Crystal & Space group & Case & Method & Remark & Result \\
\hline
KH$_{3}$Cu$_{2}$S$_{2}$O$_{10}$ & C2/m & - & B3PW91 & - & maximum atom-resolved spin moment 0.753 μB \\
CoNi$_{2}$ & Pm & - & DFT-r2SCAN & metallic, and in good metals electrons carry most of the heat & K/μ 2.68; longitudinal sound velocity 5.99 km s⁻¹; transverse sound velocity 2.99 km s⁻¹; mean sound velocity v$_{m}$ 3.36 km s⁻¹; T$_{D}$ 455 K; κ$_{L}$,min 1.4 W m-1 K-1 \\
ordered Mg$_{0.5}$Zn$_{0.5}$O & R-3m & Va$_{Mg}$ (q = 0), Mg-rich & DFT-r2SCAN & - & E$_{f}$ 7.96 eV \\
Sb$_{2}$AsS$_{2}$ & C2/m & at 3 GPa & r2SCAN+D3(BJ) & - & lowest zone-center optical phonon frequency (negative if imaginary) 38.65 cm⁻¹ \\
Li$_{2}$CuTaSe$_{2}$S$_{2}$ & Fmm2 & - & PET-MAD-S 1.6 (machine-learned potential) & - & polycrystalline shear modulus in the Voigt-Reuss-Hill approximation 15.75 GPa; Young's modulus E in the Hill approximation 41.86 GPa; ν$_{VRH}$ 0.329; longitudinal acoustic velocity (polycrystalline average) 3.693 km s⁻¹; polycrystalline transverse sound velocity 1.865 km s⁻¹; Debye characteristic temperature from elastic data 222.1 K \\
baddeleyite-type hafnium oxide & - & Li$_{i}$ & DFT-HSE06 & further charges may be stable & zero-phonon line for hole capture in charge state 0 5.40 eV; lattice relaxation energy for hole capture by the 0 charge state 0.87 eV; average vibrational quantum for hole capture by a center of charge 0 66 meV; lower limit on the Huang–Rhys factor for hole capture by a center of charge 0 13.3; classical barrier ΔE$_{b}$ for non-radiative hole capture in the 0 charge state 5.87 eV; free-to-bound emission peak (radiative hole capture, initial q = 0) 4.53 eV \\
Sc2Pt4SnSi & Amm2 & - & DFT-r2SCAN & - & Re ε$_{r}$ at 633 nm wavelength 7.6; imaginary part of the dielectric function at 633 nm 20 \\
CuScSnSe$_{3}$ & Pnma & - & DFT-r2SCAN & - & effective mass of electrons 1.00 m_e \\
Th$_{2}$NAsO & Cm & - & DFT (LDA) & doubtful: it includes the strain energy of another functional's geometry & formation energy per atom -2.51 eV atom⁻¹ \\
ZrNbNiSi$_{2}$ & C2/m & - & DFT-r2SCAN & - & unsigned quadrupole coupling constant (QCC) of Nb 30.8 MHz; highest nuclear quadrupole resonance frequency of niobium 4.69 MHz; V$_{zz}$ at the Ni nucleus 2.48 ×10²¹ V/m²; (V$_{xx}$ − V$_{yy}$)/V$_{zz}$ at the Ni site 0.29; unsigned quadrupole coupling constant (QCC) of Ni 9.72 MHz; highest nuclear quadrupole resonance frequency of nickel 4.93 MHz \\
SrMg$_{2}$Al$_{2}$N$_{4}$ & Cm & - & DFT-r2SCAN & - & stiffness matrix element C$_{46}$ -0.6 GPa \\
ordered TiGa$_{0.75}$Al$_{0.25}$ & Pmmm & - & DFT-r2SCAN & - & electrical resistivity along the a axis at room temperature 13 μΩ cm; 300 K resistivity in the b direction 28 μΩ cm; ρ$_{c}$(300 K) 14 μΩ cm \\
Ca6GeO8 & Fm-3m & neutral Ge-on-Ca antisite, 30-atom cell, from the pure elements & DFT-r2SCAN & - & E$_{f}$ 4.96 eV \\
vanadium(110)/potassium chloride (110) interface & - & - & r2SCAN+rVV10 & - & interface distance d$_{int}$ 1.97 Å \\
Rh2(SeO3)3 & P63/m & at 600 K & DFT-r2SCAN & - & median speed of heat-carrying phonons along the lowest-κ direction 1.5 km s⁻¹; median lifetime of heat-carrying phonons along the direction of lowest thermal conductivity 18 ps \\
Cm$_{4}$TiO$_{4}$Se$_{4}$ & C2/m & - & r2SCAN shifted to the HSE06 gap & - & calculated blueshift of the absorption onset from the bandgap 0.20 eV; E$_{onset}$ (direct absorption, α = 10/μm) 1.90 eV; theoretical maximum power conversion efficiency of a 0.5 μm thick solar cell from direct absorption 27.8 % \\
Mg3CdSe4 & Cmmm & - & DFT-HSE06 & - & ρ$_{calc}$ 4.939 g/cc; mean nearest-neighbor separation 2.741 Å; unit-cell edge length a 7.811 Å; b-axis length 11.05 Å; lattice parameter c 3.906 Å; mean Cd-site bond distance (CN = 6) 2.804 Å \\
Pt$_{2}$Al & Pmma & - & DFT-r2SCAN & - & stiffness matrix element C$_{11}$ 357 GPa; stiffness matrix element C$_{12}$ 176 GPa; stiffness matrix element C$_{13}$ 139 GPa; stiffness matrix element C$_{22}$ 335 GPa; stiffness matrix element C$_{23}$ 178 GPa; stiffness matrix element C$_{33}$ 375 GPa \\
Mn$_{5}$Co(10-10) surface & P-62m & 7.4 Å film & PET-OMat-S (machine-learned potential) & - & E$_{surf}$ 2.69 J/m2 \\
Nb3Se2Te4 & P3m1 & at 4 GPa & BEEF-vdW & - & mean density of states in a window of roughly ±0.2 eV centred on E$_{F}$ 1.050 states/eV per atom \\
thallium chromate (Tl$_{2}$CrO$_{4}$) & C2/m & - & DFT-r2SCAN & - & Tl RMS displacement per axis at 298 K 0.188 Å; Cr RMS displacement per axis at 298 K 0.151 Å; O RMS displacement per axis at 298 K 0.190 Å \\
MgTaNbO$_{6}$ & P-31c & - & r2SCAN shifted to the HSE06 gap & - & E$_{onset}$ (direct absorption, α = 1/μm) 5.07 eV; calculated blueshift of the absorption onset from the bandgap 0.27 eV; E$_{onset}$ (direct absorption, α = 10/μm) 5.14 eV; 589 nm absorption coefficient due to k-conserving transitions 0.00 per μm; theoretical maximum power conversion efficiency of a 0.5 μm thick solar cell from direct absorption 0.0 % \\
Bi$_{2}$STeI$_{2}$ & Pm & two-dimensional crystal, 1 layer & PET-OMat-S+D3(BJ) (machine-learned potential) & - & cleavage energy E$_{cl}$ 0.24 J/m2 \\
MgAg6Zn & P-6m2 & - & DFT-r2SCAN & - & V$_{zz}$ at the Mg nucleus -0.18 ×10²¹ V/m²; (V$_{xx}$ − V$_{yy}$)/V$_{zz}$ at the Mg site 0.00; unsigned quadrupole coupling constant (QCC) of Mg 0.884 MHz; highest nuclear quadrupole resonance frequency of magnesium 0.265 MHz; V$_{zz}$ at the Zn nucleus -0.40 ×10²¹ V/m²; (V$_{xx}$ − V$_{yy}$)/V$_{zz}$ at the Zn site 0.00 \\